First-principles data

At the r²SCAN level, Zn2Mg5Ca [Immm] shows an occupation n_3d per Zn atom of 10 and a centroid of the occupied Zn 3d PDOS (EF = 0) of -7.38 eV.
According to r2SCAN+U, Ca2CuPo4O10Cl2 [P-1] has an occupation n_3d per Cu atom of 9.2, an occupied Cu 3d band centre relative to the VBM of -3.23 eV, an occupation n_6p per Po atom of 1.8, an occupied Po 6p band centre relative to the VBM of -4.08 eV, an occupation n_3p per Cl atom of 5.7 and an occupied Cl 3p band centre relative to the VBM of -1.71 eV.
According to r²SCAN, Cu3Pd13S7 [R3m] has an occupation n_3d per Cu atom of 9.7, a centroid of the occupied Cu 3d PDOS (EF = 0) of -2.43 eV, an occupation n_4d per Pd atom of 9.2, a centroid of the occupied Pd 4d PDOS (EF = 0) of -2.84 eV, an occupation n_3p per S atom of 4.5 and a centroid of the occupied S 3p PDOS (EF = 0) of -4.94 eV.
According to r²SCAN, TiNa8P4 [Fd-3m] has an occupation n_3d per Ti atom of 2.8, an occupied Ti 3d band centre relative to the VBM of -1.43 eV, an occupation n_3p per P atom of 4.6 and an occupied P 3p band centre relative to the VBM of -1.23 eV.
At the r²SCAN level, PtPd3La2Sb4 [P-4m2] shows an occupation n_5d per La atom of 2.1, a centroid of the occupied La 5d PDOS (EF = 0) of -2.53 eV, an occupation n_4f per La atom of 0.2, a centroid of the occupied La 4f PDOS (EF = 0) of -1.76 eV, an occupation n_4d per Pd atom of 9.3 and a centroid of the occupied Pd 4d PDOS (EF = 0) of -3.63 eV.
According to r²SCAN, Sn2In3Ni5 [Cmcm] has an occupation n_5s per Sn atom of 1.4, a centroid of the occupied Sn 5s PDOS (EF = 0) of -8.05 eV, an occupation n_5p per Sn atom of 2.9 and a centroid of the occupied Sn 5p PDOS (EF = 0) of -3.87 eV.
According to r2SCAN+rVV10, Y6CS2 [C2/m] has an occupation n_4d per Y atom of 2.0, a centroid of the occupied Y 4d PDOS (EF = 0) of -1.97 eV, an occupation n_2p per C atom of 3.3, a centroid of the occupied C 2p PDOS (EF = 0) of -2.16 eV, an occupation n_3p per S atom of 4.6 and a centroid of the occupied S 3p PDOS (EF = 0) of -5.22 eV.
At the r2SCAN+U+rVV10 level, FeMn5O12 [C2/m] shows an occupation n_3d per Mn atom of 4.8, an occupied Mn 3d band centre relative to the VBM of -4.01 eV, an occupation n_3d per Fe atom of 5.8, an occupied Fe 3d band centre relative to the VBM of -3.90 eV, an occupation n_2p per O atom of 4.8 and an occupied O 2p band centre relative to the VBM of -3.06 eV.